## SnPd7Se2 (I4/mmm, #139), Mössbauer hyperfine parameters of 119Sn
r2SCAN results
isomer shift against CaSnO3 or SnO2 (Sn): 1.51 mm/s
quadrupole splitting (Sn): 0.29 mm/s
field gradient Vzz (Sn): -3.55 ×10²¹ V/m²
field gradient's asymmetry (Sn): 0.00